First-principles data

formula & symmetry & theory & result \\
\hline
Ta-Pd-Ag compound TaPdAg & I4mm & WC & volume of the unit cell (6 atoms) 97.11 Å³ \\
CsKMnCl4 & P21/m & r2SCAN+U+rVV10 & volume of the unit cell (14 atoms) 426.2 Å³; volume per atom 30.44 Å³ \\